We ran MACE-MPA-0 (machine-learned potential) on LaAg$_{2}$Al$_{2}$ (space group I4/mmm) (+3% uniaxial deformation along [110]) and found that its energy relative to the unstrained cell is 3.748 meV/atom and its uniaxial stress, positive in tension is 1.801 GPa.
When Bi$_{2}$MnCrO$_{6}$ (space group P1) is calculated with r2SCAN+U, the electrons per atom (filled shells, Cr 3d) is 4.1, the band centre from the valence band top (filled shells, Cr 3d) is -2.60 eV, the electrons per atom (filled shells, O 2p) is 5.0 and the band centre from the valence band top (filled shells, O 2p) is -3.64 eV.
We ran r2SCAN+rVV10 on BaAu6Bi2 (space group Immm) and found that its field gradient Vzz (Ba) is -6.73 ×10²¹ V/m², its field gradient's asymmetry (Ba) is 0.66, its quadrupole coupling size (Ba) is 38.4 MHz, its highest NQR line (Ba) is 20.5 MHz, its field gradient Vzz (Bi) is 42.0 ×10²¹ V/m² and its field gradient's asymmetry (Bi) is 0.50.
We ran r2SCAN meta-GGA on Sc6MgPd5 (space group Immm) and found that its electrons per atom (filled shells, Sc 3d) is 1.8, its band centre from the Fermi level (filled shells, Sc 3d) is -2.12 eV, its electrons per atom (filled shells, Pd 4d) is 9.3 and its band centre from the Fermi level (filled shells, Pd 4d) is -3.64 eV.
We ran HSE06 hybrid DFT on a sheet of Bi2O2ClBr (-2% biaxial strain in its plane) (remark: doubtful) and found that its electron affinity is 4.3 eV.
When AlB$_{3}$P$_{3}$As (space group Pm) is calculated with GFN1-xTB (tight binding), the lowest optical phonon at the zone centre (negative if imaginary) is -47.10 cm⁻¹.
We ran HSE06 hybrid DFT on C$_{13}$H$_{14}$BrNO$_{2}$S$_{2}$ (space group P$\bar{1}$) and found that its calculated band gap is 3.0 eV.
We ran r2SCAN+rVV10 on C12H7BrN2O2S (space group P-1) and found that its electron mass (at 7° from b) is 3.8 m_e and its electron mass (along a) is 6.6 m_e.
When CaMgIn4S8 (space group R3m) is calculated with r2SCAN meta-GGA, the electron mass (in the ab plane) is 0.16 m_e and the electron mass (along c) is 0.15 m_e.
We ran r2SCAN meta-GGA on the (001) surface of LuNi2Si2 (space group I4/mmm) (ending in half a plane of Lu over Si) and found that its tensile surface stress averaged over directions is 1.1 N/m.
We ran r2SCAN+U on the Sr2MnWO6(001) surface (space group P21/c) (O-terminated, with 2 Sr beneath and, on the other side, terminated by 2 O, with MnW beneath) and found that its mean surface energy is 1.22 J/m², its filled surface states above valence top is 0.45 eV and its mean tensile surface stress averaged over directions is 1.3 N/m.
We ran RPA@r2SCAN on ordered MgSi$_{0.5}$Ge$_{0.5}$O$_{3}$ (space group C2/m) and found that its energy of formation is -2.6 eV per atom.
When Sr3InO (space group C2/c) is calculated with r2SCAN+rVV10 (remark: metallic, and in good metals electrons carry most of the heat), the bulk over shear modulus is 2.34, the longitudinal sound speed is 3.31 km/s, the transverse sound speed is 1.73 km/s, the mean sound speed is 1.93 km/s, the Debye temperature is 182 K and the minimum lattice thermal conductivity is 0.37 W/(m K).
When NaLiZnSiSe$_{4}$ (space group Pc) is calculated with PBEsol+D3(BJ), the volume is 23 Å³ per atom.
We ran r2SCAN meta-GGA on BaGa$_{2}$O$_{4}$ (space group C2) and found that its bulk modulus is 75 GPa.
When Li$_{2}$V(PO$_{4}$)F$_{2}$ (space group Pnma) (element: Li) is calculated with r2SCAN+U, the mean binding energy of the Li is 4.33 eV, the mean voltage for removing all the Li is 4.33 V, the swelling with the Li, against the emptied crystal is 1.7 %, the energy above rivals with all the Li removed is 91 meV per atom and the specific energy as a cathode for Li is 1172 Wh/kg.